{"compound": "LaRhCuAl₅", "space_group": "Imm2", "method": "r²SCAN", "Vzz at the La nucleus [×10²¹ V/m²]": 12.9, "ηQ(La)": 0.05, "La quadrupolar coupling constant CQ (absolute value) [MHz]": 64.2, "highest-frequency La NQR line [MHz]": 13.8, "Vzz at the Rh nucleus [×10²¹ V/m²]": 1.18, "ηQ(Rh)": 0.69}